Formula & Symmetry & Method & Colour CIELAB (L*) & Colour CIELAB (a*) & Colour CIELAB (b*) & Colour CIELAB (C*) \\
\hline
Au$_{5}$Sb$_{4}$ & I4/m & r2SCAN+rVV10 & 87 & 0.00 & 4 & 4 \\
Ga$_{4}$Cu$_{6}$Sr & P$\bar{6}$m2 & r2SCAN & 85 & 2 & 11 & 11 \\
ZnRh$_{5}$Mg$_{2}$B$_{2}$ & P4/mbm & r2SCAN & 76 & -1 & 3 & 3 \\
Ga$_{2}$PdNb & P4/mmm & r2SCAN & 78 & -1 & 4 & 4 \\
CrRh5Pd2 & I4/mmm & r2SCAN & 89 & 1 & 2 & 2 \\
Rh7Sn3 & C2/m & r2SCAN & 84 & -1 & 2 & 3 \\
Ni$_{6}$MoTa & Pmm2 & r2SCAN & 82 & 1 & -1 & 1 \\
In$_{4}$MgGeSe$_{8}$ & R3m & r2SCAN+rVV10 & 62 & -1 & 2 & 2 \\
TiRh & Cmmm & r2SCAN & 77 & 5 & 3 & 6 \\
Ga$_{8}$Cu$_{2}$Co$_{3}$ & Cmmm & r2SCAN & 75 & 1 & -3 & 3 \\
CaY2Au4Zn & R-3m & r2SCAN & 79 & 2 & 5 & 5 \\
Sc$_{2}$CO & C2/c & r2SCAN & 64 & -3 & 4 & 5 \\
AuAgRhLa$_{2}$ & P2$_{1}$/m & r2SCAN & 75 & 1 & -1 & 1 \\
Al$_{14}$Mg$_{13}$ & Im$\bar{3}$m & r2SCAN & 96 & 0.00 & 0.00 & 0.00 \\
Ga$_{2}$Ru$_{3}$Cr & P4/mmm & r2SCAN & 79 & 4 & 0.00 & 4 \\
SnNi$_{2}$Lu$_{6}$ & Immm & r2SCAN & 78 & 0.00 & 4 & 4 \\